Simulation summary

Nd<sub>2</sub>O<sub>2</sub>(O<sub>2</sub>) in C2/m, No. 12 by DFT (r2SCAN) -> isochoric heat capacity (50 K) 19.8 J/(mol K), isochoric heat capacity (100 K) 54.6 J/(mol K), isochoric heat capacity (200 K) 100.8 J/(mol K), isochoric heat capacity (298 K) 121.8 J/(mol K), isochoric heat capacity (600 K) 141.0 J/(mol K), isochoric heat capacity (1000 K) 146.4 J/(mol K)
Ti<sub>8</sub>CoZn<sub>3</sub> in P4/mmm, No. 123 by PBEsol+DMFT -> electronic heat capacity coefficient γ 32.41 mJ/(mol K²)
CrB-type YGe by DFT (PBEsol) -> lowest optical phonon at the zone centre (negative if imaginary) 108.2 cm⁻¹, mean linear thermal expansion coefficient at 300 K 10.91 10⁻⁶/K, mean Grüneisen parameter at 300 K 1.564, heat capacity at constant pressure at 300 K 49.08 J/(mol K), entropy at 298.15 K 69.66 J/(mol K)
YbPd<sub>5</sub>Al<sub>2</sub> in I4/mmm, No. 139 by DFT (r2SCAN) -> energy above hull 0.0 meV/atom, cohesive energy 4.61 eV/atom, states at Fermi level 0.85 per eV per atom, unenhanced Sommerfeld coefficient 16.08 mJ/(mol K²), density 10.09 g/cm³, formation energy with spin-orbit coupling -0.907 eV/atom
Pt<sub>3</sub>Ni<sub>3</sub>Ge<sub>2</sub>Si in P-62m, No. 189 by PBEsol+DMFT -> electronic heat capacity coefficient γ 6.390 mJ/(mol K²)
CaMgFeGa<sub>2</sub> in P4/mmm, No. 123 by PBEsol+DMFT (remark: not the ground state) -> electronic heat capacity coefficient γ 6.835 mJ/(mol K²)
Ba2AgAu3Ga4 in P-4m2 by DFT (r2SCAN) -> energy above hull 19 meV/atom, cohesive energy 3.41 eV/atom, states at Fermi level 0.56 per eV per atom, unenhanced Sommerfeld coefficient 13.1 mJ/(mol K²), density 9.08 g/cm³, formation energy with spin-orbit coupling -0.571 eV/atom
amorphous In<sub>0.45</sub>Ga<sub>0.28</sub>Ge<sub>0.27</sub>O<sub>1.635</sub> by r2SCAN+rVV10 (remark: a learned potential made the glass) -> vibrational entropy at 300 K 2.44 k_B per atom, zero-point energy 69.1 meV/atom